Calculated properties

* ScMnB4 (space group Pbam): r2SCAN magnetic moment per formula unit 0.00 μB
* GeMgPt (space group F-43m, #216): r2SCAN total spin moment 0.00 μB/formula unit
* beta-magnesium orthosilicate: HSE06 magnetic moment per formula unit 0.00 μB
* AcF7Pb2 (space group I4/mmm, #139): r²SCAN+rVV10 total spin moment per formula unit 0.00 μB
* FeMnPt (space group Fmm2, #42): RPBE total magnetic moment 0.00 μB/formula unit
* CoMoPt2 (space group Cmcm, #63): AM05 (remark: other calculations of this phase find no net moment) total magnetic moment per formula unit 0.52 μB
* CuNiO2 (space group C2/m): r2SCAN total spin moment 3.0 μB per formula unit
* IrLa2Ni (space group Amm2, #38): r2SCAN total magnetic moment 0.00 μB per formula unit
* Zr6N7 (space group Cmcm): r2SCAN total spin moment 0.00 μB per formula unit
* Ba24Bi15NO64 (space group R3m, #160): r2SCAN net moment per formula unit 0.00 μB
* Ge2OSr (space group R3m, #160): r2SCAN magnetic moment per formula unit 0.00 μB
* AgNi3 (space group Pmm2, #25): HSE06 (remark: another spin order may be lower) magnetic moment per formula unit 2.44 μB
* CMgSc2 (space group R-3m, #166): r2SCAN (remark: the magnetic order is undecided) magnetic moment 0.37 μB per formula unit
* AcAgSe2 (space group R-3m, #166): r²SCAN+rVV10 magnetic moment 0.00 μB per formula unit
* F36NbY11 (space group P1, #1): r2SCAN (remark: the magnetic order is undecided) magnetic moment 2.00 μB per formula unit
* As2B9NaP8 (space group C222, #21): PBEsol total magnetic moment 0.00 μB/formula unit